Computed values

orthorhombic Sc2GeTe4 [#74] by HSE => calculated least direct gap 1.01 eV
monoclinic PrKSiS4 [#4] by HSE (remark: 4f levels left out) => calculated least direct gap 3.61 eV